Computed values

According to r2SCAN, Hf4GaSnC2 [P-6m2] has a shear modulus of 106 GPa, a Young's modulus of 258 GPa, a Poisson ratio of 0.21, a density of 11.5 g/cm³, a hydrostatic bulk modulus of 150 GPa and a universal anisotropy index of 0.01.
At the r2SCAN level, LaMg3Co8 [R3m] shows a site moments (La) of -0.25 μB.
According to r2SCAN, Na2ZnS2 [Ibam] (remark: without LO-TO splitting) has a highest zone-center phonon frequency of 320 cm⁻¹.
According to r2SCAN with HSE06 band edges, the TaPd2–3C-SiC (001) interface (remark: this method failed its lab check) has an electron barrier of 0.71 eV and a hole barrier of 1.52 eV.
According to HSE06, Sc4FeCoSi2Ge2 [Cm] has a computed band gap of 0.0 eV.
At the r2SCAN level, Ni7GaGe2 [I4/mmm] shows a width of hyperbolic range of 0.00 eV and a mean interband ε2 from 800 to 2500 nm of 53.
At the PBEsol level, Ti3TaSn2 [P-3m1] shows a density of states within about 0.2 eV of the Fermi level of 0.750 states/eV per atom, a shear modulus (Hill average) of 56.06 GPa, a Young's modulus (Hill average) of 148.2 GPa, an elastic constant C11 of 220.4 GPa, an elastic constant C12 of 115.1 GPa and an elastic constant C13 of 82.57 GPa.
At the HSE06 level, C14H11O4Rb [C2/c] shows a computed least direct gap of 4.70 eV and a computed band gap with spin-orbit coupling of 4.47 eV.
According to r2SCAN, Sr5(BO3)3Cl [C222_1] has a mean Bader charge (Sr) of 1.64 e, a mean Bader charge (B) of 2.39 e, a mean Bader charge (O) of -1.62 e and a mean Bader charge (Cl) of -0.82 e.
At the r2SCAN+U level, BiMnGaO5 [Pbam] shows a distance to the next valence band of its spin of 0.15 eV.
At the r2SCAN+rVV10 level, a neutral vacant Cs site in zero-dimensional perovskite Cs4PbBr6 [R-3c] (Wyckoff position 6a at (0, 0, 0.25), Cs-rich limit) shows a unrelaxed formation energy of 4.95 eV and a change of net moment of 1 μB.
According to PBEsol, In4N3As [P3m1] (-3.6% uniaxial strain along [0001], other dimensions held) has a lowest optical phonon at the zone centre (negative if imaginary) of 24.89 cm⁻¹.